DFT results

crystal; symmetry; functional; remark; result
Ba2ZnO3; Immm, no. 71; LDA; -; volume of the unit cell (Z = 2) 200.9 Å³
YClBr2; C2/m, no. 12; optB88-vdW; -; unit-cell volume (Z = 4) 501.9 Å³
Pt8Cu; I4/mmm; r2SCAN+D3(BJ)-ATM+SOC; -; "volume of the conventional unit cell 267.1 Å³; number of formula units Z 2"
Ag3Sc3AlSe8; R-3m, no. 166; r2SCAN; -; unit cell volume (hexagonal axes, Z = 3) 1018 Å³
Cs2HfF6; P-3m1, no. 164; r2SCANh; -; "cell volume 175.3 Å³; number of atoms in the cell 9; volume per atom 19.48 Å³"
perovskite CaSnO3; -; BEEF-vdW; -; "cell volume V 258.4 Å³; number of formula units Z 4; volume per atom 12.92 Å³"
Ti2Ni2GeSi; P2_1/m, no. 11; r2SCAN; -; "volume of the unit cell 160.3 Å³; number of formula units Z 2"
Cs2CO3; P21/c; r2SCAN; -; "conventional cell volume 508.1 Å³; number of atoms in the cell 24; volume per atom 21.17 Å³"
YBiO4; P2/c; r2SCAN; -; "cell volume V 157.9 Å³; number of atoms in the cell 12; volume per atom 13.16 Å³"
TiZrO4; C2/m, no. 12; r2SCAN; -; "volume of the unit cell 320.7 Å³; number of formula units Z 4"
K2PdAs2; Cmcm; PET-OMat-S (machine-learned potential); -; cell volume V (20 atoms) 585.6 Å³
LaCrSi2; Cmcm; SevenNet-0 (machine-learned potential); not the ground state; "unit cell volume 305.0 Å³; number of atoms in the cell 16"
VAl2Fe; I-4m2, no. 119; SevenNet-0 (machine-learned potential); -; unit-cell volume (Z = 2) 103.9 Å³
BaPtSi3; I4mm, no. 107; MACE-MPA-0 (machine-learned potential); -; volume of the conventional unit cell (Z = 2) 200.3 Å³
MnP-type MoAs; -; r2SCAN+rVV10; -; "volume of the conventional unit cell (8 atoms) 129.0 Å³; volume per atom 16.12 Å³"
LuRu3B2; P6/mmm, no. 191; r2SCAN; -; "conventional cell volume 77.31 Å³; number of formula units Z 1; volume per atom 12.89 Å³"
YSc2N3; Immm, no. 71; r2SCAN; -; unit cell volume (12 atoms) 150.8 Å³
RbFeBr4; P4/mmm, no. 123; PBEsol; -; "unit cell volume (Z = 1) 204.1 Å³; volume per atom 34.02 Å³"
LaPd2Ga5; Immm, no. 71; r2SCAN; -; "unit cell volume 295.5 Å³; number of formula units Z 2"
Ni4BeHg2Zn2; I4/mmm; r2SCAN; -; "cell volume 234.7 Å³; number of formula units Z 2; volume per atom 13.04 Å³"
CaMg2VO4; Cmmm, no. 65; HISS; not the ground state; "conventional cell volume 169.8 Å³; number of formula units Z 2"
calcite-type ZnCO3; -; r2SCAN; -; "volume of the unit cell (hexagonal axes) 280.5 Å³; number of formula units Z 6; volume per atom 9.350 Å³"
γ′-Ni4N; -; r2SCAN; -; "cell volume V (5 atoms) 50.60 Å³; volume per atom 10.12 Å³"
Ga2AlP3; P6_3mc, no. 186; HSE06; -; "unit cell volume 245.5 Å³; number of formula units Z 2"